{"formula": "tetragonal Ba4SbPO", "sg": "I4mm", "xc": "r2SCAN+rVV10 and r2SCAN", "maximum e_33 over all directions [C m⁻²]": 0.31, "longitudinal d_max [pC/N]": 6.0, "highest shear-mode piezoelectric charge coefficient [pC/N]": 6.4, "absolute hydrostatic piezoelectric constant d_h [pC/N]": 1.8, "piezoelectric voltage constant g_33 maximized over crystal orientation [mV m/N]": 41.1, "maximum piezoelectric coupling k² for the thickness mode [%]": 1.0}
{"formula": "triclinic Ag2B4O7", "sg": "P-1", "xc": "DFT-HSE06", "computed E_g (direct) [eV]": 3.98, "computed band gap including spin-orbit coupling [eV]": 3.94}
{"formula": "orthorhombic Pb2Mn2O5", "sg": "Pnma", "xc": "r2SCAN+U shifted to the HSE06 gap", "long-wavelength refractive index": 2.60, "high-frequency dielectric constant": 6.78, "refractive index at 589 nm": 2.96, "Δn(λ → ∞)": 0.060, "birefringence at 589 nm": 0.052, "direct-transition absorption onset at α = 1 × 10⁴ cm⁻¹ [eV]": 1.94}
{"formula": "trigonal Ga4OSe4", "sg": "P-3m1", "xc": "Meep, on r2SCAN with the gap of HSE06", "WGP extinction ratio at 248 nm [dB]": 38.8, "248 nm transmittance as a wire-grid polarizer [%]": 39}
{"formula": "tetragonal Ag2ZnIn", "sg": "P4/mmm", "xc": "DFT-r2SCAN", "elastic stiffness constant C11 [GPa]": 94.9, "elastic stiffness constant C12 [GPa]": 87.2, "elastic stiffness constant C13 [GPa]": 67.9, "elastic stiffness constant C33 [GPa]": 99.3, "elastic stiffness constant C44 [GPa]": 29.0, "elastic stiffness constant C66 [GPa]": 41.6}
{"formula": "Sr2InO3F", "sg": "P4/nmm", "xc": "DFT-r2SCAN", "electron DOS mass m_de [m_e]": 0.38, "300 K effective density of conduction-band states N_C [cm^-3]": 5.9e+18, "gap to the next-higher conduction band [eV]": 0.54, "hole effective mass [m_e]": 0.87, "density of states effective mass of holes [m_e]": 2.4, "300 K effective density of valence-band states N_V [cm^-3]": 9.4e+19}
{"formula": "tetragonal YMg2Cu4", "sg": "I4/mmm", "xc": "DFT-r2SCAN", "reflectance (λ = 450 nm) [%]": 58, "reflectance (λ = 550 nm) [%]": 56, "reflectance (λ = 633 nm) [%]": 71, "reflectance (λ = 650 nm) [%]": 73}
{"formula": "3R-GaSe", "case": "under uniaxial strain of -2% in the [1-100] direction", "xc": "rVV10", "lowest optical phonon frequency at Γ (imaginary shown as negative) [cm⁻¹]": 54.19}